With r²SCAN+U, we obtain for monoclinic CoSrLiF6 [P2_1/c] a pressure derivative of the band gap of -20.8 meV/GPa, a calculated derivative of the band gap with respect to ln V of 1.18 eV, a calculated derivative of the smallest direct gap with respect to ln V of 1.18 eV, a d ln μ/d ln V of the magnetic moment μ of 0.01 and a bulk modulus B of 56.5 GPa.
With r²SCAN, we obtain for tetragonal Be3ZnO4 [I-42m] a pressure derivative of the band gap of 31.3 meV/GPa, a calculated derivative of the band gap with respect to ln V of -6.32 eV, a calculated derivative of the smallest direct gap with respect to ln V of -6.32 eV and a bulk modulus B of 202 GPa.